DFT results

LiCaBN2 (I-4m2) by HSE06 hybrid DFT → cell volume V (10 atoms) 161.9 Å³
Fr2PuO3 (Cmc2_1) by r2SCAN+U → cell volume (Z = 4) 601.0 Å³
D022 NbNi3 by MS-PBEl → conventional cell volume (8 atoms) 96.06 Å³, volume per atom 12.01 Å³
LiCaF3 (Cmcm) by r2SCAN+rVV10 → volume of the conventional unit cell (Z = 4) 231.2 Å³, volume per atom 11.56 Å³
Ga2NAs (P3m1) by DFT (PBE) → cell volume V 70.20 Å³, number of formula units Z 1
Ge2Si (I41/amd) by DFT-LDA → volume of the conventional unit cell 256.4 Å³, number of atoms in the cell 12
BaAu2BP (I4mm) by DFT (PBEsol) → cell volume (Z = 2) 219.6 Å³, volume per atom 21.96 Å³
celestine (SrSO4) by revPBE+D3 → unit cell volume 314.6 Å³, number of formula units Z 4, volume per atom 13.11 Å³
Ba2ZnPuS5 (Cmc2_1) by r2SCAN+rVV10 → unit cell volume 929.5 Å³, number of atoms in the cell 36, volume per atom 25.82 Å³
Ag2InSbSe4 (Aem2) by r2SCAN meta-GGA → conventional cell volume (32 atoms) 911.4 Å³
Mg5CdS6 (P3m1) by r2SCANh → unit cell volume 276.7 Å³, number of atoms in the cell 12, volume per atom 23.06 Å³
CuHgBeInTe4 (I-4) by HSE06 hybrid DFT → unit cell volume (16 atoms) 467.0 Å³, volume per atom 29.19 Å³
Ge2STe (Cm) by MACE-MPA-0 (machine-learned potential) → unit cell volume 198.5 Å³, number of formula units Z 2, volume per atom 24.81 Å³
Sr2HfTiO6 (P4/mmm) by r2SCAN+rVV10 → volume of the conventional unit cell 128.3 Å³, number of atoms in the cell 10
SnGe (C2/m) by r2SCAN meta-GGA → conventional cell volume 185.3 Å³, number of atoms in the cell 8
rock-salt SnTe (Fm-3m) by WC → cell volume (Z = 4) 247.7 Å³, volume per atom 30.96 Å³
CF5NS2 (P-1) by HSE06+D3 (remark: doubtful: two programs disagree under rev-vdW-DF2) → cell volume V 279.6 Å³, number of formula units Z 2, volume per atom 15.53 Å³
YPd2AlGa2 (P-3m1) by optB88-vdW → unit cell volume (6 atoms) 107.5 Å³
barytocalcite BaCaC2O6 by HSE06 hybrid DFT → cell volume V 270.8 Å³, number of atoms in the cell 20
Ce4CuPt3In2 (Amm2) by DFT (PBEsol) → volume of the conventional unit cell 440.8 Å³, number of atoms in the cell 20
Sn6Pb5Si5 (P3m1) by MACE-MPA-0 (machine-learned potential) → unit cell volume 512.9 Å³, number of atoms in the cell 16, volume per atom 32.06 Å³
brannerite-type ZnV2O6 by r2SCAN meta-GGA → unit cell volume (Z = 2) 199.4 Å³, volume per atom 11.08 Å³
Zr2TiSe6 (C2/m) by r2SCAN+rVV10 → unit cell volume 441.2 Å³, number of atoms in the cell 18
SrMgZn3 (I-4m2) by r2SCAN meta-GGA → unit cell volume 217.9 Å³, number of atoms in the cell 10